Computed values

compound & symmetry & theory & remark & result \\
\hline
trigonal Ag$_{2}$Cu$_{2}$CaBa & P$\bar{3}$m1 & HSE06 & - & cell volume V 150.3 Å³; number of formula units Z 1 \\
W3Al5 & Pmmm & r2SCAN & - & cell volume V 120.3 Å³; number of atoms in the cell 8 \\
Ba3SrGe2O8 & Amm2 & HSE06 & - & cell volume V 401.8 Å³; number of atoms in the cell 28 \\
TaGe & P63/mmc & LDA & doubtful & cell volume V 84.18 Å³; number of atoms in the cell 4; volume per atom 21.05 Å³ \\
monoclinic Cs₂TaF₂Br₄ & C2/m, no. 12 & PBEsol & - & cell volume V 577.6 Å³; number of formula units Z 2; volume per atom 32.09 Å³ \\
orthorhombic Pt$_{4}$Ni$_{2}$Fe & Immm & PBEsol & - & cell volume V 186.8 Å³; number of atoms in the cell 14 \\
tetragonal Ni$_{2}$Fe$_{3}$ & P4/mmm & EAM (force field) & - & cell volume V (10 atoms) 105.7 Å³; volume per atom 10.57 Å³ \\
Ag3Ga2 & R-3 & PBEsol & - & cell volume V (hexagonal axes, 45 atoms) 770.4 Å³ \\
Sr2AgCuS4 & C2/m & r2SCAN & - & cell volume V 383.7 Å³; number of formula units Z 2 \\
ThSi2-type YSi$_{2}$ & I4$_{1}$/amd & PET-OMat-S (machine-learned potential) & - & cell volume V (12 atoms) 231.4 Å³ \\
hexagonal Na$_{6}$CTe & P$\bar{6}$m2 & PBE & - & cell volume V 208.0 Å³; number of formula units Z 1; volume per atom 26.00 Å³ \\
orthorhombic Ag$_{2}$MgSr$_{6}$ & Immm & r2SCAN & - & cell volume V (Z = 4) 1445 Å³; volume per atom 40.15 Å³ \\
trigonal ordered InP$_{0.25}$Sb$_{0.75}$ & P3m1 & HSE12+SOC & - & cell volume V 258.7 Å³; number of atoms in the cell 8 \\
orthorhombic SnTi$_{3}$O$_{8}$ & Immm & r2SCAN & - & cell volume V 261.3 Å³; number of formula units Z 2; volume per atom 10.89 Å³ \\
trigonal InCu$_{3}$AuAg & P3m1 & r2SCAN & - & cell volume V (6 atoms) 89.84 Å³ \\
PbHgSeTe & R3m & LDA & - & cell volume V (hexagonal axes) 428.3 Å³; number of formula units Z 3 \\
CaSmAlO4 & I4mm & r2SCAN & - & cell volume V (14 atoms) 160.9 Å³ \\
monoclinic GaLuAg$_{2}$Se$_{2}$Te$_{2}$ & C2 & r2SCAN & - & cell volume V 480.0 Å³; number of atoms in the cell 16; volume per atom 30.00 Å³ \\
monoclinic NaSbP$_{2}$O$_{8}$ & C2/m & r2SCAN & - & cell volume V 308.2 Å³; number of formula units Z 2; volume per atom 12.84 Å³ \\
Nb5N6 & P63/mcm & SevenNet-l3i5 (machine-learned potential) & - & cell volume V (22 atoms) 251.4 Å³; volume per atom 11.43 Å³ \\
monoclinic V$_{4}$Li$_{2}$Na$_{2}$Se$_{5}$S$_{3}$ & Cm & HSE06 & - & cell volume V 532.1 Å³; number of atoms in the cell 32; volume per atom 16.63 Å³ \\
GaV$_{2}$C MAX phase & - & PET-OMat-S (machine-learned potential) & - & cell volume V (Z = 2) 96.03 Å³; volume per atom 12.00 Å³ \\
C15 ZrV2 & Fd-3m & PET-OMAD-S (machine-learned potential) & - & cell volume V 381.6 Å³; number of atoms in the cell 24 \\
Sc5Pt4Sn & P4/mmm & MACE-MPA-0 (machine-learned potential) & - & cell volume V (10 atoms) 190.0 Å³; volume per atom 19.00 Å³ \\